First-principles data

CdSc2S4 (Aem2) / LDA / unit cell volume 685.6 Å³ / number of atoms in the cell 28